Computed values

CoCaBaO$_4$ (P2$_1$/m)
functional: r²SCAN+U
effective hole mass along a direction tilted 5° from the c axis: 23 m0
hole mass along the b-axis: 26 m0
hole effective mass at 5° from the normal to the bc plane: 33 m0

C$_{10}$H$_8$ClNO (P$\bar{1}$)
functional: r²SCAN+rVV10
hole mass m$_h$ at 5° off the b-axis: 3.7 m0
hole mass 14° off the ab-plane normal: 18 m0
m$_h$ at 22° to [100]: 34 m0

Bi2Ti3(PO4)6 (R3)
functional: r2SCAN
m* of holes parallel to the (001) plane: 12 m0
c-axis hole effective mass: 28 m0

BiCd$_2$O$_6$As (Cmc2$_1$)
functional: r2SCAN
c-axis hole effective mass: 1.7 m0
hole mass along the b-axis: 8.2 m0
m$_h$* (∥ a): 37 m0

Al$_2$CaTe$_4$ (P4/nbm)
functional: r²SCAN+rVV10
m* of holes parallel to the (001) plane: 0.45 m0
c-axis hole effective mass: 1.0 m0

NpIn$_2$Ba$_3$O$_9$ (P$\bar{3}$m1)
functional: r2SCAN
m* of holes parallel to the (001) plane: 4.5 m0
c-axis hole effective mass: 30 m0

TlBF$_5$ (P$\bar{1}$)
functional: r2SCAN
m$_h$ at 3° to [100]: 1.4 m0
hole effective mass m$_h$* at 7° to the [01$\bar{1}$] axis: 4.4 m0
hole effective mass m$_h$* at 9° to the [011] axis: 45 m0

NpHgK$_2$Cl$_6$ (R3)
functional: r²SCAN+rVV10
m* of holes parallel to the (001) plane: 5.7 m0
c-axis hole effective mass: 3.7 m0

Y3ScO4Br4 (Amm2)
functional: r²SCAN+rVV10
c-axis hole effective mass: 1.1 m0
m$_h$* (∥ a): 2.4 m0
hole mass along the b-axis: 2.5 m0

LaSrO$_2$I (Cmcm)
functional: r²SCAN+rVV10
c-axis hole effective mass: 1.6 m0
m$_h$* (∥ a): 1.7 m0
hole mass along the b-axis: 26 m0

UK$_2$Cl$_5$ (Pnma)
functional: r²SCAN+U
hole mass along the b-axis: 35 m0

MgZnSe2 (Cm)
functional: r²SCAN+rVV10
hole mass along the b-axis: 0.77 m0
hole effective mass at 21° from the normal to the bc plane: 0.96 m0
effective hole mass along a direction tilted 21° from the c axis: 1.4 m0

Ca3B2N4 (Cmce)
functional: r2SCAN
hole mass along the b-axis: 1.3 m0
m$_h$* (∥ a): 1.3 m0
c-axis hole effective mass: 1.4 m0

Hg2AsCl (Pmma)
functional: r²SCAN+rVV10
hole mass along the b-axis: 0.13 m0
c-axis hole effective mass: 0.96 m0
m$_h$* (∥ a): 2.5 m0

C$_{17}$H$_{14}$N$_2$O$_2$ (P$\bar{1}$)
functional: r²SCAN+rVV10
hole effective mass m$_h$* at 10° to the [1$\bar{1}$$\bar{1}$] axis: 6.8 m0
hole effective mass m$_h$* at 4° to the [01$\bar{1}$] axis: 22 m0
hole effective mass at 18° from the normal to the bc plane: 50 m0

TiLi$_2$S$_3$ (C2/m)
functional: r2SCAN
m$_h$* (∥ a): 0.42 m0
hole mass along the b-axis: 0.47 m0
out-of-plane hole effective mass (⊥ ab): 3.8 m0

C$_9$H$_{20}$Cl$_4$N$_4$O$_2$Si (P2$_1$)
functional: r²SCAN+rVV10
effective hole mass along a direction tilted 7° from the c axis: 3.6 m0
hole effective mass at 7° from the normal to the bc plane: 21 m0

FeP$_4$ (iron tetraphosphide) (C2/c)
functional: r2SCAN
effective hole mass along a direction tilted 15° from the c axis: 0.79 m0
hole mass along the b-axis: 1.7 m0
hole effective mass at 15° from the normal to the bc plane: 2.6 m0

TbCe$_2$Rb$_3$S$_6$ (C2/m)
functional: r²SCAN+rVV10
hole mass along the b-axis: 38 m0
m$_h$* (∥ a): 38 m0

Ho(IO3)3 (P21/c)
functional: r2SCAN
effective hole mass along a direction tilted 14° from the c axis: 3.9 m0
hole mass along the b-axis: 9.5 m0
hole effective mass at 14° from the normal to the bc plane: 9.6 m0

TlCsGeBr$_4$ (I4mm)
functional: r²SCAN+rVV10
m* of holes parallel to the (001) plane: 0.10 m0

CrTl$_3$Cs$_3$Br$_8$ (C2/m)
functional: r²SCAN+U+rVV10
m$_h$* (∥ a): 7.1 m0
hole mass along the b-axis: 20 m0

C7H10O4S2 (Cc)
functional: r²SCAN+rVV10
hole mass 2° off the ab-plane normal: 13 m0
hole mass along the b-axis: 14 m0

NdNaP$_4$O$_{12}$ (P2$_1$/c)
functional: r2SCAN
hole mass 2° off the ab-plane normal: 4.6 m0
hole mass along the b-axis: 11 m0